Computed values

[r2SCAN meta-GGA] Zn5Ho4Ge6 (Cmc21, orthorhombic): E_hull = 0.0 meV atom⁻¹, N(EF) = 0.08 per eV per atom, bare electronic specific heat coefficient γ = 2.7 mJ/(mol K²), crystal density = 8.06 g/cm3
[r2SCAN meta-GGA] Cr2C (Pnma, orthorhombic): E_hull = 102 meV atom⁻¹, cohesive energy per atom = 4.76 eV atom⁻¹, N(EF) = 0.53 per eV per atom, bare electronic specific heat coefficient γ = 3.78 mJ/(mol K²), crystal density = 6.92 g/cm3
[r²SCAN+U] OsCuTlO5 (C2/c, monoclinic): E_hull = 73 meV atom⁻¹, N(EF) = 0.11 per eV per atom, bare electronic specific heat coefficient γ = 2.08 mJ/(mol K²), crystal density = 8.16 g/cm3, formation energy per atom including spin-orbit coupling = -0.975 eV atom⁻¹
[r2SCAN meta-GGA] Nb4TiC4 (I4/m, tetragonal): E_hull = 16 meV atom⁻¹, cohesive energy per atom = 7.50 eV atom⁻¹, N(EF) = 0.42 per eV per atom, bare electronic specific heat coefficient γ = 8.91 mJ/(mol K²), crystal density = 7.03 g/cm3
[r2SCAN meta-GGA] NpK4F10 (I4/m, tetragonal): E_hull = 19 meV atom⁻¹, cohesive energy per atom = 4.23 eV atom⁻¹, N(EF) = 0.48 per eV per atom, bare electronic specific heat coefficient γ = 16.9 mJ/(mol K²), crystal density = 3.67 g/cm3, formation energy per atom including spin-orbit coupling = -3.149 eV atom⁻¹
[r2SCAN meta-GGA] Ag2GeSeS2 (Cmc21, orthorhombic): constant-volume heat capacity at 50 K = 60.6 J/(mol K), constant-volume heat capacity at 100 K = 97.8 J/(mol K), constant-volume heat capacity at 200 K = 129.6 J/(mol K), constant-volume heat capacity at 298 K = 139.8 J/(mol K), constant-volume heat capacity at 600 K = 147.0 J/(mol K), constant-volume heat capacity at 1000 K = 148.8 J/(mol K)
[r2SCAN meta-GGA] AlNiU (P-62m, hexagonal): E_hull = 77 meV atom⁻¹, cohesive energy per atom = 4.94 eV atom⁻¹, N(EF) = 0.52 per eV per atom, bare electronic specific heat coefficient γ = 3.66 mJ/(mol K²), crystal density = 10.2 g/cm3, formation energy per atom including spin-orbit coupling = -0.400 eV atom⁻¹; vs measured: Sommerfeld coefficient = 167.1 mJ/(mol K²) (Fe2P type, C/T versus T2)
[r2SCAN meta-GGA] Sr2Ru2GeN (Immm): E_hull = 39 meV atom⁻¹, cohesive energy per atom = 4.65 eV atom⁻¹, N(EF) = 0.46 per eV per atom, bare electronic specific heat coefficient γ = 6.48 mJ/(mol K²), crystal density = 6.11 g/cm3
[r2SCAN meta-GGA] amorphous cobalt-tungsten-tantalum-boron (58 at.% Co, 9 at.% W, 5 at.% Ta and 28 at.% B) (remark: a learned potential made the glass): vibrational entropy at 300 K = 2.91 k_B per atom, zero-point energy = 53.2 meV atom⁻¹
[PBEsol+DMFT at 600 K with a fixed double counting] Ni2Tm4C5 (Pmm2, orthorhombic) (remark: 4f levels left out): magnetic-ion share of the DMFT DOS at the gap edge where that share is smaller (0 if gapless or if a wide band sets the gap) = 0.00 %, electronic heat capacity coefficient by DMFT = 6.2 mJ/(mol K²)
[r²SCAN+rVV10] Sn3Se2S (P-3m1, trigonal): E_hull = 61 meV atom⁻¹, cohesive energy per atom = 3.58 eV atom⁻¹, N(EF) = 0.011 per eV per atom, bare electronic specific heat coefficient γ = 0.18 mJ/(mol K²), crystal density = 5.84 g/cm3, formation energy per atom including spin-orbit coupling = -0.421 eV atom⁻¹
[r2SCAN meta-GGA] Pt3PdW2 (Pmm2, orthorhombic): E_hull = 0.0 meV atom⁻¹, cohesive energy per atom = 6.47 eV atom⁻¹, N(EF) = 0.54 per eV per atom, bare electronic specific heat coefficient γ = 7.68 mJ/(mol K²), crystal density = 19.44 g/cm3, formation energy per atom including spin-orbit coupling = -0.264 eV atom⁻¹
[r²SCAN+U] SnIn2MnO6 (R3, rhombohedral): phonon entropy Sph(50 K) = 12 J/(mol K), phonon entropy Sph(100 K) = 48 J/(mol K), phonon entropy Sph(200 K) = 131 J/(mol K), phonon entropy Sph(298 K) = 202 J/(mol K), phonon entropy Sph(600 K) = 355 J/(mol K), phonon entropy Sph(1000 K) = 477 J/(mol K)
[r2SCAN meta-GGA] Ti5Co (Cmcm): E_hull = 93 meV atom⁻¹, cohesive energy per atom = 4.73 eV atom⁻¹, N(EF) = 1.09 per eV per atom, bare electronic specific heat coefficient γ = 15.48 mJ/(mol K²), crystal density = 5.19 g/cm3
[PBEsol+DMFT] RhIrFe2Ti4 (P4/nmm, tetragonal), superlattice, 2/2 stacking: Sommerfeld parameter γ = 38.776 mJ/(mol K²)
[r2SCAN meta-GGA] Ca2Cu6Sb5 (I4/mmm): E_hull = 105 meV atom⁻¹, cohesive energy per atom = 3.36 eV atom⁻¹, N(EF) = 0.21 per eV per atom, bare electronic specific heat coefficient γ = 6.5 mJ/(mol K²), crystal density = 6.51 g/cm3, formation energy per atom including spin-orbit coupling = -0.259 eV atom⁻¹
[PBEsol+DMFT] Ni5Co4Ru (P3m1, trigonal): Sommerfeld parameter γ = 126.4 mJ/(mol K²)
[r²SCAN+rVV10] InCs3S3 (C2/m, monoclinic): phonon entropy Sph(50 K) = 73.5 J/(mol K), phonon entropy Sph(100 K) = 151.9 J/(mol K), phonon entropy Sph(200 K) = 254.1 J/(mol K), phonon entropy Sph(298 K) = 319.2 J/(mol K), phonon entropy Sph(600 K) = 438.2 J/(mol K), phonon entropy Sph(1000 K) = 527.1 J/(mol K)
[PBEsol+DMFT] NiPdO2 (R-3m, rhombohedral): Sommerfeld parameter γ = 27.160 mJ/(mol K²)
[r²SCAN+rVV10] non-crystalline Nb23.7Ta4.9O71.4 (remark: a learned potential made the glass): vibrational entropy at 300 K = 2.41 k_B per atom, zero-point energy = 71.1 meV atom⁻¹
[DFT (PBEsol)] VP2 (C2/m): lowest zone-centre optic mode frequency (negative when imaginary) = 220.6 1/cm, linear CTE α_avg (300 K) = 6.508 ×10⁻⁶ K⁻¹, Grüneisen parameter at 300 K = 1.252, isobaric heat capacity at 300 K = 62.79 J/(mol K), third-law entropy at 298.15 K = 55.38 J/(mol K)
[r2SCAN meta-GGA] Sn4Au3Li (P63mc, hexagonal): E_hull = 0.0 meV atom⁻¹, cohesive energy per atom = 3.36 eV atom⁻¹, N(EF) = 0.27 per eV per atom, bare electronic specific heat coefficient γ = 5.20 mJ/(mol K²), crystal density = 9.71 g/cm3, formation energy per atom including spin-orbit coupling = -0.267 eV atom⁻¹
[PBEsol+DMFT] AgNi2VS4 (P-42m), +2.4% uniaxial strain along [110], other dimensions held: Sommerfeld parameter γ = 60.944 mJ/(mol K²)
[r2SCAN meta-GGA] GaCoZr (P-62m, hexagonal): phonon entropy Sph(50 K) = 6.0 J/(mol K), phonon entropy Sph(100 K) = 27.3 J/(mol K), phonon entropy Sph(200 K) = 66.9 J/(mol K), phonon entropy Sph(298 K) = 93.9 J/(mol K), phonon entropy Sph(600 K) = 144.6 J/(mol K), phonon entropy Sph(1000 K) = 182.4 J/(mol K)
[r2SCAN meta-GGA] BaRh2In2 (Fddd): E_hull = 10 meV atom⁻¹, cohesive energy per atom = 4.06 eV atom⁻¹, N(EF) = 0.10 per eV per atom, bare electronic specific heat coefficient γ = 1.20 mJ/(mol K²), crystal density = 7.67 g/cm3
[r2SCAN meta-GGA] Al3PtRu2 (Cmmm, orthorhombic): E_hull = 0.0 meV atom⁻¹, cohesive energy per atom = 5.79 eV atom⁻¹, N(EF) = 0.20 per eV per atom, bare electronic specific heat coefficient γ = 2.82 mJ/(mol K²), crystal density = 9.82 g/cm3, formation energy per atom including spin-orbit coupling = -0.936 eV atom⁻¹
[r2SCAN meta-GGA] Yb2C3 (I-43d, cubic): E_hull = 25 meV atom⁻¹, cohesive energy per atom = 5.70 eV atom⁻¹, N(EF) = 0.52 per eV per atom, bare electronic specific heat coefficient γ = 6.10 mJ/(mol K²), crystal density = 9.36 g/cm3, formation energy per atom including spin-orbit coupling = -0.340 eV atom⁻¹; vs measured: density = 9.65 g/cm³ (Pu2C3 type, X-ray density; prepared at 70 kbar, 1300 C, X-ray diffraction)
[r2SCAN meta-GGA] AlCoRuHf (F-43m, cubic): lowest zone-centre optic mode frequency (negative when imaginary) = 202.4 1/cm, linear CTE α_avg (300 K) = 6.805 ×10⁻⁶ K⁻¹, Grüneisen parameter at 300 K = 1.577, isobaric heat capacity at 300 K = 91.92 J/(mol K), third-law entropy at 298.15 K = 107.92 J/(mol K)
[r2SCAN meta-GGA] GaZn2PtCa (Imm2, orthorhombic): E_hull = 90 meV atom⁻¹, cohesive energy per atom = 3.26 eV atom⁻¹, N(EF) = 0.45 per eV per atom, bare electronic specific heat coefficient γ = 5.30 mJ/(mol K²), crystal density = 7.86 g/cm3, formation energy per atom including spin-orbit coupling = -0.544 eV atom⁻¹
[r2SCAN meta-GGA] Ga5Cu3Sr2 (Ibam, orthorhombic): E_hull = 37 meV atom⁻¹, cohesive energy per atom = 3.32 eV atom⁻¹, N(EF) = 0.37 per eV per atom, bare electronic specific heat coefficient γ = 8.7 mJ/(mol K²), crystal density = 6.21 g/cm3
[r2SCAN meta-GGA] Zn4Pt5Mo (P4/mmm, tetragonal): E_hull = 14 meV atom⁻¹, cohesive energy per atom = 4.55 eV atom⁻¹, N(EF) = 0.32 per eV per atom, bare electronic specific heat coefficient γ = 7.5 mJ/(mol K²), crystal density = 15.41 g/cm3, formation energy per atom including spin-orbit coupling = -0.535 eV atom⁻¹
[r2SCAN meta-GGA] In2Pd2Sc (P-3m1, trigonal): E_hull = 6 meV atom⁻¹, cohesive energy per atom = 4.15 eV atom⁻¹, N(EF) = 0.32 per eV per atom, bare electronic specific heat coefficient γ = 3.75 mJ/(mol K²), crystal density = 8.13 g/cm3